Computed values

[r²SCAN] orthorhombic Ca₃Sr₂ (Fdd2, #43): cohesive energy E_c = 1.93 eV/atom, crystal density = 2.02 g cm⁻³
[r²SCAN] tetragonal LiSr₈ (I4/mmm, #139): cohesive energy E_c = 1.73 eV/atom, crystal density = 2.49 g cm⁻³
[r2SCAN+rVV10] Cs3AcU2Te6 (C2/m): cohesive energy E_c = 4.20 eV/atom, crystal density = 6.03 g cm⁻³, ΔE_f with SOC = -1.398 eV/atom